Computed values

[r2SCAN] Li2Ti3O7 [P21/m]: cell volume = 260.9 Å³, number of formula units Z = 2, volume per atom = 10.87 Å³
[r2SCAN+U] Ba2FeOsO6 [R-3m]: cell volume V (hexagonal axes) = 820.8 Å³, number of formula units Z = 6